{"compound": "zinc blende Si₀.₅Ge₀.₅", "system": "As–As defect pair (As_Si–As_Si), alloy in an ordered configuration", "method": "HSE", "remark": "As_Si–As_Si can rearrange into a lower defect; shallow levels aren't counted", "lowest stable charge state [e]": 1}
{"compound": "beta-Si₃N₄", "system": "O interstitial defect", "method": "HSE", "remark": "the host may rearrange around O_i(-2); shallow levels aren't counted", "lowest stable charge state [e]": -2}
{"compound": "α-Al₂O₃", "system": "Ca–Cu defect pair (Ca_Al–Cuᵢ)", "method": "HSE", "remark": "the host may rearrange around Ca_Al–Cu_i(-2); shallow levels aren't counted", "lowest stable charge state [e]": -2}
{"compound": "m-HfO₂", "system": "Sn–Sr defect pair (Sn_Hf–Sr_Hf)", "method": "HSE", "remark": "some electrons of Sn_Hf–Sr_Hf(-4) may be the host's own; shallow levels aren't counted", "lowest stable charge state [e]": -4}